Computed values

Ga₂GeSe (I4̄2d) was studied in HSEsol, where its computed VBM–CBM gap equals 1.2 eV. monazite-type strontium selenate was studied in HSE06 hybrid DFT, where its computed VBM–CBM gap equals 6.0 eV.